Calculated properties

BaAgZnBi2 intermetallic in #119 by r2SCAN+rVV10 => average partial charge on barium by Bader partitioning 1.28 e, average partial charge on silver by Bader partitioning -0.18 e, average partial charge on zinc by Bader partitioning 0.20 e, average partial charge on bismuth by Bader partitioning -0.65 e
In3AlP2As2 in #38 by PET-MAD-S 1.6 (machine-learned potential) => heat of formation -0.43 eV per atom